Calculated properties

crystal; symmetry; method; energy distance to the next-lowest conduction band with the same spin orientation [eV]; splitting between the top valence band and the next same-spin band [eV]
RbOsF6; R-3; r²SCAN; 0.01; 0.00